Simulation summary

When Ta3AlC2 MAX phase is calculated with r2SCAN meta-GGA, the unit-cell volume is 158.8 Å³ and the number of atoms in the cell is 12.

When Ga4SnSb2Te (space group I-4, No. 82) is calculated with r2SCAN meta-GGA, the conventional cell volume (16 atoms) is 470.2 Å³.

When EuPtAgGe2 (space group I-4m2, No. 119) is calculated with SevenNet-0 (machine-learned potential) (remark: not the ground state), the unit cell volume (10 atoms) is 205.4 Å³.

We ran GGA-PBEsol on MnCo2 (space group P-3m1, No. 164) and found that its unit cell volume is 29.98 Å³ and its number of atoms in the cell is 3.

We ran HSE06 hybrid DFT on Ti2NiAl3 (space group R-3m) and found that its unit-cell volume (hexagonal axes, Z = 3) is 264.0 Å³.

We ran r2SCAN meta-GGA on Cs2NiCuAs2 (space group Pmc21, No. 26) and found that its conventional cell volume (12 atoms) is 370.2 Å³.

When Ca2IrH5 (space group P4/nmm) is calculated with GGA-PBE, the cell volume V (Z = 2) is 190.9 Å³.

We ran r2SCAN meta-GGA on Ba8In3 (space group P-1, No. 2) and found that its unit cell volume (22 atoms) is 1024 Å³.

We ran WC on antifluorite Li2S (space group Fm-3m) and found that its unit cell volume (Z = 4) is 187.1 Å³.

When L12 PdNi3 is calculated with MACE-MPA-0 (machine-learned potential), the volume of the unit cell (Z = 1) is 48.50 Å³.

When LiAgCrO4 (space group I-4) is calculated with DFT-LDA, the cell volume V (Z = 2) is 190.6 Å³.

We ran PET-OMAD-S (machine-learned potential) on NbMoN2 (space group P-3m1) and found that its volume of the conventional unit cell is 40.79 Å³, its number of atoms in the cell is 4 and its volume per atom is 10.20 Å³.

When KHf12B16Bi7 (space group P3m1, No. 156) is calculated with r²SCAN+rVV10, the conventional cell volume (Z = 1) is 584.3 Å³.

We ran r2SCAN meta-GGA on Sc3B4C (space group Cm, No. 8) and found that its volume of the conventional unit cell (Z = 14) is 1198 Å³.

When C4Cl3CoO4Ge (space group R3, No. 146) is calculated with rVV10, the conventional cell volume (hexagonal axes, 39 atoms) is 742.2 Å³.

We ran GFN1-xTB (tight binding) on InAl3P4 (space group Amm2) and found that its volume of the unit cell is 363.4 Å³ and its number of atoms in the cell is 16.

We ran GGA-PBE on B2NSb (space group P-4m2) and found that its cell volume V is 48.45 Å³ and its number of atoms in the cell is 4.

When CaHf(PO4)2 (space group C2/m, No. 12) is calculated with r2SCAN meta-GGA, the unit cell volume is 313.4 Å³ and the number of atoms in the cell is 24.

When Ca3Ga4Si2 (space group C2/m, No. 12) is calculated with r2SCAN meta-GGA, the cell volume (Z = 2) is 395.1 Å³.

When Hg2Zn2Se3Te (space group Pm, No. 6) is calculated with DFT-LDA, the unit-cell volume (8 atoms) is 209.7 Å³.

We ran r²SCAN+rVV10 on K2BaPt2Te4 (space group Immm) and found that its unit cell volume (Z = 2) is 574.2 Å³ and its volume per atom is 31.90 Å³.

We ran GGA-PBE on LiYSn (space group F-43m, No. 216) and found that its unit cell volume is 284.6 Å³, its number of atoms in the cell is 12 and its volume per atom is 23.72 Å³.

When SbAsO5 (space group C2/c, No. 15) is calculated with GGA-PBE, the cell volume V (Z = 4) is 391.5 Å³.

When Ca3In2O6 (space group I4/mmm, No. 139) is calculated with MACE-MPA-0+D3(BJ) (machine-learned potential), the cell volume V is 326.4 Å³ and the number of atoms in the cell is 22.